Calculated properties

formula & space group & functional & result \\
\hline
BaAgPdF6 & #1 & r2SCAN & largest local spin moment inside an integration sphere 0.60 Bohr magnetons \\
GdYO3 & #62 & r2SCAN & largest local spin moment inside an integration sphere 6.82 Bohr magnetons; avg. spin splitting (VBM − 1 eV to VBM) 0.017 eV; average spin splitting within 1 eV above the conduction band minimum 0.009 eV; energy difference E_non-AM − EAM between the most stable non-altermagnetic and altermagnetic orders 0.1 meV per magnetic atom \\
Mn2RuAs & F-43m & r2SCAN & largest local spin moment inside an integration sphere 3.54 Bohr magnetons \\
BaRuTeO6 & #149 & r2SCAN & largest local spin moment inside an integration sphere 1.16 Bohr magnetons \\